| crystal | symmetry | theory | electrons outside the atoms per formula unit |
|---|---|---|---|
| Ba6Pd2Ag | No. 162 | DFT (r2SCAN) | 0.03 |
| NdSm2Tb5 | No. 55 | DFT (r2SCAN) | 0.02 |
| YMg4Ag | No. 51 | DFT (r2SCAN) | 0.32 |
| Ba12MgAg5 | No. 71 | DFT (r2SCAN) | 0.44 |
| Ca12Ni6Ga | No. 204 | DFT (r2SCAN) | 0.87 |
| La12Ru6Bi | No. 204 | DFT (r2SCAN) | 0.57 |
| La6Pt2N | No. 14 | DFT (r2SCAN) | 0.12 |
| HoMgSn | I4/mmm | DFT (r2SCAN) | 0.05 |
| Ba6Se3I2 | No. 12 | r²SCAN+rVV10 | 0.60 |
| Ir2ZnAl8 | No. 12 | DFT (r2SCAN) | 0.58 |